{"formula": "Zr3Zn", "sg": "Pmmm", "xc": "HSE06", "mean atomic volume [Å3/atom]": 20.8}
{"formula": "trigonal B6PBi3Sb2", "sg": "P3m1", "xc": "HSE06", "mean atomic volume [Å3/atom]": 17.9}
{"formula": "zinc blende beryllium polonide", "xc": "r2SCAN", "mean atomic volume [Å3/atom]": 25.3}
{"formula": "orthorhombic HfNbPt2Ge2", "sg": "Pmn2_1", "xc": "PET-MAD-S 1.6 (machine-learned potential)", "mean atomic volume [Å3/atom]": 16.4}
{"formula": "orthorhombic In4P2BiSb", "sg": "Pmm2", "case": "-0.5% strain applied along the [100] axis", "xc": "AM05", "mean atomic volume [Å3/atom]": 30.6}
{"formula": "double perovskite Nd2NiMnO6", "xc": "r²SCAN+U", "mean atomic volume [Å3/atom]": 11.4}
{"formula": "orthorhombic Sc2Co3PtAg2", "sg": "Fmmm", "xc": "PET-OMat-S (machine-learned potential)", "mean atomic volume [Å3/atom]": 15.2}
{"formula": "IrCoSi", "sg": "P4/nmm", "xc": "LDA", "mean atomic volume [Å3/atom]": 11.9}
{"formula": "monoclinic AgAlSi2O6", "sg": "C2/c", "xc": "HSE06", "mean atomic volume [Å3/atom]": 10.5}
{"formula": "orthorhombic BaPdS2", "sg": "Cmcm", "xc": "HSE06", "mean atomic volume [Å3/atom]": 25.9}
{"formula": "Ti6ZnSi", "sg": "P-6m2", "xc": "r²SCAN+SOC", "mean atomic volume [Å3/atom]": 15.7}
{"formula": "rhombohedral NiCoO2", "sg": "R-3m", "case": "(0001)-plane biaxial strain: +1.2%", "xc": "HSE06", "mean atomic volume [Å3/atom]": 9.6}
{"formula": "orthorhombic ordered ScP0.2As0.8", "sg": "Immm", "xc": "PBEsol", "mean atomic volume [Å3/atom]": 19.5}
{"formula": "orthorhombic Ag(O2)F", "sg": "Cmcm", "xc": "r²SCAN+rVV10", "mean atomic volume [Å3/atom]": 13.0}
{"formula": "monoclinic Hf3Ti2N6", "sg": "C2/m", "xc": "r2SCAN", "mean atomic volume [Å3/atom]": 11.5}
{"formula": "monoclinic Tl2PaSb2S6", "sg": "C2/m", "xc": "r²SCAN+rVV10", "mean atomic volume [Å3/atom]": 28.1}